Computed values

According to HSE06+D3(BJ), HfSn3S3Se5 (space group P3m1) has a volume of the unit cell of 280.6 Å³ and a number of formula units Z of 1.
At the r²SCAN+U+rVV10 level, CuC2S2O6F6 (copper(II) trifluoromethanesulfonate) (space group P-1) shows a volume of the unit cell (Z = 1) of 207.9 Å³ and a volume per atom of 12.23 Å³.
According to PET-MAD-S 1.6 (machine-learned potential), Sr2Bi3 (space group Immm) has a volume of the conventional unit cell of 357.8 Å³ and a number of formula units Z of 2.
At the HSE06 level, In2SiSTe2 (space group P3m1) shows a volume of the unit cell (6 atoms) of 161.3 Å³.
According to HSE06, K5AgO2S (space group P4/mmm) has a unit cell volume (9 atoms) of 250.9 Å³ and a volume per atom of 27.88 Å³.
According to PBEsol, LiAgCO3 (space group P2_1) has a conventional cell volume of 135.4 Å³ and a number of atoms in the cell of 12.
At the r²SCAN+rVV10 level, HgBiAs (space group Aem2) shows a cell volume of 321.8 Å³ and a number of atoms in the cell of 12.
At the HSE06 level, TiNi3 (space group Fmmm) shows a volume of the conventional unit cell (Z = 4) of 182.5 Å³.
At the PBEsol level, PdCuZn (space group I4mm) shows a volume of the unit cell (Z = 2) of 77.81 Å³.
At the r²SCAN level, Li2HSbS4 (space group P1) shows a cell volume of 170.4 Å³, a number of atoms in the cell of 8 and a volume per atom of 21.30 Å³.
At the r²SCAN level, Hf2Re3Rh (space group P6_3/mmc) shows a unit-cell volume (Z = 2) of 202.1 Å³ and a volume per atom of 16.84 Å³.
At the PET-OMAD-S (machine-learned potential) level, TiAu4 (space group I4/m) shows a unit cell volume of 164.6 Å³ and a number of atoms in the cell of 10.